Task: estimate the vdW-DF2 result for tetragonal copper aluminum diselenide (CuAlSe₂) [P4₂/m].
Answer: unit cell volume 240.0 Å³, number of formula units Z 2 and volume per atom 30.00 Å³

Q: What does r2SCAN give for orthorhombic strontium calcium hydride Sr₂CaH₆ [Pnma]?
A: The unit cell volume is 497.2 Å³ and the number of atoms in the cell is 36.